DFT results

According to r²SCAN, VW3B4 (space group Pmm2) has a modulus of rigidity (G) of 218 GPa, a tensile modulus of 540 GPa, a Poisson's ratio of 0.24, a mass density of 13.4 g/cm3, a K of 343 GPa and a universal elastic anisotropy (A$_{U}$) of 0.15.